First-principles data

Compound  Space group  Method  Result
NiAs-type ScTe  -  r2SCAN+rVV10  unit cell volume (Z = 2) 101.5 Å³
KLaO6Zr2  No. 12  DFT-r2SCAN  unit cell volume (20 atoms) 380.2 Å³
GdH2I4Y  No. 187  r2SCAN+rVV10  unit cell volume (8 atoms) 214.4 Å³
Ba4ZrTiSn2O12  I4/mmm  DFT-PBE  unit cell volume 570.6 Å³; number of formula units Z 2